MACE-MPA-0 (machine-learned potential) run on ε-SnAg3 [Pmmn, orthorhombic], +2% biaxial (001) strain at constant perpendicular cell length finished: min. optical phonon freq. at Γ (imag. as negative) = 47.28 cm-1
r²SCAN shifted to the HSE06 gap run on LiBe2AlSe4 (lithium beryllium aluminum selenide) [I-42m, tetragonal] finished: long-wavelength refractive index = 2.29, high-frequency relative permittivity = 5.23, refractive index at 589 nm = 2.37, optical anisotropy Δn in the long-wavelength limit = 0.015, Δn(589 nm) = 0.019, Abbe number Vd = 21
hybrid DFT (HSE06) run on PdBa2PH (010) [P2_1/m, monoclinic], 8.8 Å thick film finished: γ_surf = 0.50 J m⁻²
DFT (r2SCAN) run on Ti3Rh2Pt2 intermetallic [C2/m, monoclinic] finished: (ρλ)_max (worst transport axis) = 20.6 ×10⁻¹⁶ Ω m²
DFT (r2SCAN) run on NbMoRhIr intermetallic [Pmmm, orthorhombic] finished: Mo quadrupolar coupling magnitude = 0.715 MHz, rhodium electric field gradient (Vzz) = 2.54 ×10²¹ V/m², η of the EFG at Rh = 0.58
SCAN+rVV10 run on Al5AgSe8 (aluminum silver selenide) [F-43m, cubic] finished: cell volume per atom = 21.6 Å^3/atom
r²SCAN with spin–orbit coupling run on MoSb2O6 [P-1, triclinic] finished: Seebeck coefficient at zero doping and 900 K with 1/τ(E) ∝ DOS(E) = -721 μV/K
r²SCAN with HSE06 band edges run on BaZn2As2O8 [P2_1/c, monoclinic], Ba-on-Zn antisite defect (BaZn), Wyck. 4e, frac. coords [0.43, 0.08, 0.72] (remark: further charges may be stable) finished: emission linewidth at 300 K for electron capture by the +1 charge state = 0.71 eV
DFT (r2SCAN) run on NaNdO2 [I41/amd], at 600 K finished: median mean free path of heat carriers = 17 nm, v_median of heat-carrying phonons = 2.9 km/s, median lifetime of heat-carrying phonons = 5.5 ps
DFT (r2SCAN) run on WRh2Pd intermetallic [Pmmn, orthorhombic] finished: density of states at the Fermi level with spin-orbit coupling = 0.65 per eV per atom
r²SCAN+rVV10 shifted to the HSE06 gap run on TaTl2Cl4F2 [C2/m, monoclinic] finished: long-wavelength refractive index = 1.98, high-frequency relative permittivity = 3.93, refractive index at 589 nm = 2.09, optical anisotropy Δn in the long-wavelength limit = 0.063, Δn(589 nm) = 0.137, direct absorption onset at α = 1 μm⁻¹ = 2.29 eV
DFT (r2SCAN) run on monoclinic HfO2 [P21/c], W on Hf's site next to a vacancy of Hf (remark: W_Hf–v_Hf(-4) may not be converged; W_Hf–v_Hf can rearrange into a lower defect; v_Hf(-4) may not be converged) finished: pair binding energy ((W_Hf–V_Hf)^{-4} from W_Hf^{0} + V_Hf^{-4}, energy released on pairing) = 0.26 eV
DFT (r2SCAN) run on β-AlNi, niobium dissolved at low concentration (remark: it replaces Al; with a chemical potential of -1.14 eV for the replaced atom) finished: enthalpy of dissolution of the solute from its elemental form = 0.34 eV
DFT (r2SCAN) run on Mn3Pb intermetallic [P6_3/mmc, hexagonal] finished: magnetic moment = 3.00 μB per atom
r²SCAN+rVV10 run on tetragonal Mo5Si3(100) deposited on cubic RuSi(100) (remark: this method failed a lab check: work of separation) finished: work per unit area to separate the interface into two free surfaces = 4.32 J m⁻²
HISS run on CaRu2Ge2 (calcium ruthenium germanide) [I4/mmm, tetragonal] finished: min. optical phonon freq. at Γ (imag. as negative) = 148.3 cm-1
r²SCAN+rVV10 with HSE06 band edges run on orthorhombic GeSe(100)/tetragonal SnO2(101) heterointerface finished: VBM of GeSe relative to SnO2 = 2.74 eV, CBM of GeSe relative to SnO2 = 1.21 eV
DFT (r2SCAN) run on MnNi9Sb2 (manganese nickel antimonide) [P4/mmm, tetragonal] finished: shortest Mn–Ni bond length = 2.51 Å, dNN(Ni–Ni) = 2.51 Å, shortest Ni–Sb bond length = 2.59 Å
r²SCAN+U run on Mn3Cr2NbP6O24 [P1, triclinic] finished: 11 component of the elastic stiffness tensor in Voigt notation = 177 GPa, 12 component of the elastic stiffness tensor in Voigt notation = 86.0 GPa, 13 component of the elastic stiffness tensor in Voigt notation = 82.3 GPa, 22 component of the elastic stiffness tensor in Voigt notation = 193 GPa, 23 component of the elastic stiffness tensor in Voigt notation = 106 GPa, 33 component of the elastic stiffness tensor in Voigt notation = 217 GPa
hybrid DFT (HSE06) run on Ni2GaP (nickel gallium phosphide), (010)-oriented slab, roughly 8 angstroms thick, using the ordered phase's crystallographic axes, outermost phosphorus atoms replaced by antimony finished: average DOS within approximately ±0.2 eV of the Fermi level = 0.297 states/eV per atom
DFT (r2SCAN) run on ordered Ti2Ga2.5Al0.5 [P4/m, tetragonal] finished: avg. Bader charge (Ti) = 0.99 e, avg. Bader charge (Ga) = -0.85 e, avg. Bader charge (Al) = 0.30 e
DFT (r2SCAN) run on Ni2PtAl3 intermetallic [P4/mmm, tetragonal] finished: reflectance at 450 nm = 48 %, reflectance at 550 nm = 39 %, reflectance at 633 nm = 38 %, reflectance at 650 nm = 41 %
DFT (PBEsol) run on Ta2Pd [P4/nmm] finished: cell volume per atom = 16.6 Å^3/atom
DFT (r2SCAN) run on Li2CdO2 (lithium cadmium oxide) [P-3m1, trigonal] finished: energy above hull (E_hull) = 0.0 meV atom⁻¹, cohesive energy = 3.67 eV/atom, ρ_calc = 5.21 g cm⁻³
r²SCAN+U+rVV10 run on CsCrCl3 [C2/c], at 300 K finished: median mean free path of heat carriers = 6.7 nm, v_median of heat-carrying phonons = 1.8 km/s, median lifetime of heat-carrying phonons = 3.5 ps
r²SCAN+rVV10 run on Ca2P2Se6 [R-3], at 300 K finished: frequency at which the normalised accumulated lattice thermal conductivity for 100 nm crystallites reaches 50% = 45 cm-1, frequency at which the normalised accumulated lattice thermal conductivity for 100 nm crystallites reaches 90% = 111 cm-1
DFT (r2SCAN) run on CaCo4As12 (calcium cobalt arsenide) [Im-3, cubic] finished: N_3d(EF) of Ca in states/(eV·Ca atom) = 0.17, N_3d(EF) of Co in states/(eV·Co atom) = 0.55, N_4s(EF) of As in states/(eV·As atom) = 0.067, N_4p(EF) of As in states/(eV·As atom) = 0.19
hybrid DFT (HSE06) run on AgScO2 (silver scandium oxide) [P6_3/mmc, hexagonal] finished: computed smallest direct band-gap energy Eg,dir = 4.24 eV
DFT (r2SCAN) run on Zr2Cu2Si3 (zirconium copper silicide) [Cmcm, orthorhombic] finished: Zr 4d orbital occupancy per atom = 3.3, zirconium 4d band centre (filled states only, Fermi level at zero) = -2.86 eV, Cu 3d orbital occupancy per atom = 9.7, copper 3d band centre (filled states only, Fermi level at zero) = -4.32 eV, Si 3p orbital occupancy per atom = 3.1, silicon 3p band centre (filled states only, Fermi level at zero) = -4.37 eV
r²SCAN+rVV10 with HSE06 band edges run on CaAl2Te4 (calcium aluminum telluride) [P4/nbm, tetragonal], Ca-on-Al antisite defect (CaAl), Wyckoff position 2d (0.75, 0.25, 0.5), growth conditions most favorable for the defect (remark: further charges may be stable) finished: defect formation energy with EF halfway between the VBM and CBM = 1.19 eV
r²SCAN with HSE06 band edges run on largely disordered Zn3Zr/amorphous ZrO2 interface, interfacial oxygen 4.5 nm⁻² (remark: a learned potential made the glass; doubtful) finished: hole injection barrier = 4.095 eV
DFT (r2SCAN) run on ScPt5 intermetallic [P-62m, hexagonal] finished: absorption cross section per particle volume (C_abs/V) for a small sphere immersed in water, 400 to 700 nm = 15 μm²/μm³, absorption cross section per particle volume (C_abs/V) for a small sphere immersed in water, 700 to 1350 nm = 4.3 μm²/μm³